{"formula": "La₂ZnFeO₆", "sg": "R-3, #148", "xc": "r2SCAN+U", "calculated Eg (insulating spin channel) [eV]": 2.80}
{"formula": "ordered ZnSe₀.₅S₀.₅", "sg": "P3m1, #156", "case": "for T = 600 K", "xc": "r²SCAN", "phonon frequency below which 50% of the heat is carried [1/cm]": 42, "phonon frequency below which 90% of the heat is carried [1/cm]": 92}
{"formula": "Bi₂NiO₆", "sg": "P4₂/mnm, #136", "case": "(001) facet, outermost layer a half layer of NiO₂, subsurface BiO₂", "xc": "r²SCAN", "surface formation energy [J m⁻²]": 1.21}
{"formula": "KBaMnO₄", "sg": "Pnma, #62", "xc": "r2SCAN+U", "energy above the convex hull [meV atom⁻¹]": 0.0, "ρ [g/cm³]": 4.23}
{"formula": "AsS2", "sg": "P21", "case": "Cl on S's site, site 2a at 0.32 0.51 0.44", "xc": "r2SCAN+rVV10 with HSE06 band edges", "zero-phonon line for electron capture in charge state 0 [eV]": 1.19, "lattice relaxation energy for electron capture by the 0 charge state [eV]": 0.56, "average phonon energy for electron capture in charge state 0 [meV]": 28, "Huang–Rhys factor S (lower bound, electron capture, q = 0)": 20.1, "classical barrier for nonradiative electron capture in the 0 charge state [eV]": 0.18, "peak emission energy Eem for electron capture at charge 0 (if radiative) [eV]": 0.63}
{"formula": "MgFe₂O₅", "sg": "Cmcm, #63", "xc": "r2SCAN+U", "me* (DOS) [m0]": 3.1, "NC (300 K) [per cm³]": 1.3e+20, "energy offset of the next same-spin conduction band [eV]": 0.00, "hole effective mass [m0]": 1.6, "m*_DOS,h [m0]": 4.2, "effective DOS Nv (T = 300 K) [per cm³]": 2.2e+20}
{"formula": "La4O4(PO4)Cl", "sg": "Pmn21", "xc": "r2SCAN shifted to the HSE06 gap", "absorption threshold for vertical transitions at α = 1 μm⁻¹ [eV]": 6.36, "calculated E_onset − Eg [eV]": 0.31, "absorption threshold for vertical transitions at α = 10 μm⁻¹ [eV]": 6.74, "direct contribution to the absorption coefficient at 589 nm [per μm]": 0.00, "limiting efficiency of a 0.5-micrometre-thick solar cell based on the direct absorption spectrum [%]": 0.0}
{"formula": "RbSnIO6", "sg": "P6322", "xc": "r²SCAN", "low-frequency dielectric constant": 6.5}